Crystal & Symmetry & System & observed & Functional & Remark & B$_{0}$ [GPa] \\
\hline
Ir$_{4}$SiP & P4/mmm & - & - & r²SCAN & - & 289 \\
Y$_{2}$Mn$_{3}$FeSi$_{4}$ & P$\bar{4}$m2 & - & - & r²SCAN & - & 97 \\
KTaO3 & Pm-3m & - & bulk modulus 235 GPa (cubic perovskite, adiabatic) & r²SCAN & - & 209 \\
GaAlTeO6 & P42nm & - & - & r²SCAN & - & 221 \\
Al$_{4}$InNPAs$_{3}$ & Cm & - & - & PET-MAD-S 1.6 (machine-learned potential) & - & 80 \\
Na$_{2}$Sn$_{2}$S$_{3}$ & Cm & - & - & r²SCAN+rVV10 & - & 26 \\
C22H24CuN4O4 & P-1 & - & - & r²SCAN+rVV10 & - & 13 \\
MnUF6·3H2O & C2/c & - & - & r²SCAN+U & - & 51 \\
Ca$_{5}$LaIn$_{6}$ & Cmmm & - & - & r²SCAN & - & 40 \\
Mg$_{9}$Cu$_{2}$Al$_{3}$Si$_{7}$ & P$\bar{6}$ & - & - & r²SCAN & - & 78 \\
KZnCoH$_{6}$ & P312 & lattice fixed to that of RbZnCoH$_{6}$ & - & SevenNet-0+D3(BJ) (machine-learned potential) & doubtful: it relaxed to a cell whose proportions differ from the given one's by over 8% & 37 \\
CuAg$_{3}$Zn$_{4}$ & P4/mmm & - & - & r²SCAN & - & 113 \\
ScPtZn$_{2}$ & P4/mmm & - & - & r²SCAN & - & 121 \\
C$_{13}$H$_{9}$N$_{5}$O$_{5}$Zn & C2/c & - & - & r²SCAN+rVV10 & - & 32 \\
Ti$_{3}$Mo$_{2}$Ni & P4/mmm & - & - & r²SCAN & - & 174 \\
Ag$_{3}$Zn$_{7}$ & C2/m & - & - & r²SCAN & - & 101 \\